First-principles data

[DFT-r2SCAN] SrPtIn₂ (Cmcm, #63): shear modulus = 30.2 GPa, Young's modulus = 77.7 GPa, Poisson ratio = 0.28, density = 8.66 g/cm³, hydrostatic bulk modulus = 57.0 GPa, universal anisotropy index = 0.72
[DFT-r2SCAN] Ti₁₀CuSn₆ (P3̄1m, #162): elastic constant (C11) = 196 GPa, elastic constant (C12) = 98.3 GPa, elastic constant (C13) = 53.3 GPa, elastic constant (C33) = 206 GPa, elastic constant (C44) = 46.3 GPa, elastic constant (C15) = 27.8 GPa
[r2SCAN with spin–orbit coupling] BaSn₃Te₄ (Cmmm, #65), holes (remark: The undoped crystal's own electrons and holes change the coefficient by 10 μV/K or more up to 10¹⁸ per cm³ at 600 K and up to 10¹⁹ at 900 K, and the second set's often at heavier doping and lower temperature too. Those values, of which some even have their sign reversed, hang on the gap, and on giving electrons and holes the same relaxation time. r2SCAN usually makes a gap too narrow. HSE06 gives these bands a gap of 0.41 eV): highest power factor over relaxation time (with a coefficient of at least 100 microvolt per K, 300 K) = 18 ×10¹⁰ W/(m K² s)
[DFT-r2SCAN] LaVSn₃ (P6₃/mmc, #194): mean Bader basin volume (La) = 23.9 Å³, mean Bader basin volume (V) = 13.5 Å³, mean Bader basin volume (Sn) = 29.2 Å³